Calculations on bcc cobalt metal with PBE yield a unit cell volume of 22.12 Å³, a number of atoms in the cell of 2 and a volume per atom of 11.06 Å³.
With PBEsol, we obtain for Ta8CN7 (space group Pm) a cell volume V (Z = 1) of 204.9 Å³ and a volume per atom of 12.80 Å³.
Calculations on Ti3MoGe2 (space group #164) with PET-OMat-S (machine-learned potential) yield a unit-cell volume of 93.09 Å³ and a number of atoms in the cell of 6.
Calculations on Ca3ZnN2O (space group #123) with PET-OMAD-S (machine-learned potential) yield a cell volume of 104.7 Å³ and a number of formula units Z of 1.
With SevenNet-l3i5 (machine-learned potential), we obtain for spinel Sc2MnSe4 a unit cell volume of 1387 Å³ and a number of formula units Z of 8.
With r2SCAN, we obtain for Gd3RuN4 (space group #47) a volume of the unit cell of 112.8 Å³ and a number of formula units Z of 1.
Calculations on Sr2Ca2P2O (space group #139) with r2SCAN yield a unit-cell volume (Z = 2) of 328.7 Å³.
Calculations on ordered Sn0.25Si0.75O2 (space group #156) with rigid-ion Morse (force field) yield a cell volume V (12 atoms) of 235.6 Å³ and a volume per atom of 19.63 Å³.
With rVV10, we obtain for C6H8O4 (space group #1) a unit cell volume of 156.1 Å³ and a number of atoms in the cell of 18.
Calculations on CaLa2Pt (space group #63) with r2SCAN yield a volume of the unit cell of 503.5 Å³ and a number of formula units Z of 4.
With r2SCAN, we obtain for ZrMo2O8 (space group Pmn21) a unit cell volume of 398.7 Å³ and a number of atoms in the cell of 22.
With optB88-vdW, we obtain for InAlNSb (space group #156) a unit cell volume (4 atoms) of 89.95 Å³.
With r2SCAN, we obtain for KSbBr2F4 (space group #84) a cell volume V of 420.0 Å³, a number of atoms in the cell of 16 and a volume per atom of 26.25 Å³.
With PBE, we obtain for ZrSi3O8 (space group #143) a unit cell volume of 229.1 Å³, a number of formula units Z of 1 and a volume per atom of 19.09 Å³.
Calculations on rock-salt YAs (space group Fm-3m) with PBEsol yield a cell volume V (8 atoms) of 189.9 Å³.
Calculations on Zn4AsPN6 (space group #8) with PET-OMAD-S (machine-learned potential) yield a unit cell volume of 263.7 Å³ and a number of atoms in the cell of 24.
Calculations on ZrNbRe2 (space group #123) with mBEEF yield a volume of the unit cell of 66.11 Å³ and a number of formula units Z of 1.
Calculations on Ga2Al2BSb5 (space group R3m) with HSE06 yield a cell volume (hexagonal axes) of 806.2 Å³ and a number of formula units Z of 3.
Calculations on caesium sodium bismuth chloride (space group #225) with SCAN yield a conventional cell volume (Z = 4) of 1266 Å³.
Calculations on LiBa4Bi3O12 (space group #229) with PBEsol yield a volume of the unit cell of 608.0 Å³ and a number of formula units Z of 2.
With SevenNet-l3i5 (machine-learned potential), we obtain for LaCo2Ga5 (space group #71) a unit cell volume of 273.2 Å³, a number of formula units Z of 2 and a volume per atom of 17.07 Å³.
Calculations on C6H4BrNO (space group #4) with optPBE-vdW yield a volume of the unit cell of 319.4 Å³ and a number of atoms in the cell of 26.
Calculations on VMoN2 (space group #25) with PET-OMat-S (machine-learned potential) yield a volume of the unit cell of 37.68 Å³ and a number of formula units Z of 1.
With HSE06, we obtain for Mn4AlC (space group #97) a unit cell volume of 116.0 Å³ and a number of formula units Z of 2.
With PBEsol, we obtain for BaAl4O7 (space group #15) a volume of the unit cell of 662.5 Å³, a number of atoms in the cell of 48 and a volume per atom of 13.80 Å³.
With r2SCAN+rVV10, we obtain for KNaRuOsO6 (space group #148) a conventional cell volume (hexagonal axes, Z = 6) of 799.2 Å³ and a volume per atom of 13.32 Å³.
Calculations on NaTcCl6 (space group #166) with r2SCAN yield a unit-cell volume (hexagonal axes, Z = 3) of 720.0 Å³ and a volume per atom of 30.00 Å³.
Calculations on Th2Al2B9 (space group #139) with r2SCAN yield a unit cell volume of 615.2 Å³ and a number of atoms in the cell of 52.
With PBEsol, we obtain for ordered MgS0.5Se0.5 (space group #8) a volume of the unit cell of 582.3 Å³ and a number of atoms in the cell of 24.
With PET-OMat-S (machine-learned potential), we obtain for InGa2PSb2 (space group #119) a conventional cell volume (12 atoms) of 345.0 Å³ and a volume per atom of 28.75 Å³.
Calculations on Ba2Co3IrAs4 (space group #21) with PBEsol (remark: doubtful: it relaxed to a cell whose proportions differ from the given one's by over 8%) yield a volume of the conventional unit cell (20 atoms) of 385.2 Å³ and a volume per atom of 19.26 Å³.
Calculations on Ru5Pt (space group P-6m2) with PBE yield a volume of the conventional unit cell of 84.73 Å³, a number of atoms in the cell of 6 and a volume per atom of 14.12 Å³.